| Crystal | Space group | Method | Bulk modulus K [GPa] |
|---|---|---|---|
| SrCa<sub>3</sub>Al<sub>8</sub> | R3m | r2SCAN | 58 |